Task: estimate the r²SCAN result for Co2Ni3 in R-3m.
Answer: cell volume V (hexagonal axes) 158.8 Å³, number of formula units Z 3 and volume per atom 10.59 Å³

Q: What does rev-vdW-DF2 give for gamma′-GaSe?
A: The cell volume V (hexagonal axes) is 300.1 Å³, the number of atoms in the cell is 12 and the volume per atom is 25.01 Å³.

Task: estimate the SevenNet-l3i5 (machine-learned potential) result for LiReO4 in Fd-3m.
Answer: cell volume V 693.6 Å³ and number of formula units Z 8

Task: estimate the r²SCAN result for Al4GaSb5 in I-4.
Answer: cell volume V 588.6 Å³ and number of formula units Z 2

Task: estimate the r²SCAN result for Hg5Sn3 in Cmcm.
Answer: cell volume V 974.4 Å³ and number of formula units Z 4

Task: estimate the r²SCAN+rVV10 result for 1T-IrTe2.
Answer: cell volume V 73.33 Å³ and number of atoms in the cell 3

Task: estimate the HSE06 result for Cs2SnF6 in P-3m1.
Answer: cell volume V (Z = 1) 181.7 Å³ and volume per atom 20.19 Å³

Q: What does GGA-PBE give for Ag2CuSb in Pmm2?
A: The cell volume V is 147.8 Å³ and the number of atoms in the cell is 8.

Q: What does GGA-PBEsol give for In2Ga3PAs4 in Imm2?
A: The cell volume V (20 atoms) is 483.9 Å³ and the volume per atom is 24.20 Å³.

Q: What does HSE06 give for PdSnS in P2_13?
A: The cell volume V is 231.4 Å³, the number of formula units Z is 4 and the volume per atom is 19.28 Å³.

Q: What does r²SCAN give for Ni2RuIn6Te in Fmm2?
A: The cell volume V (Z = 8) is 1611 Å³.

Q: What does r²SCAN give for Zr3Ni3N in Fd-3m?
A: The cell volume V (Z = 16) is 1585 Å³ and the volume per atom is 14.15 Å³.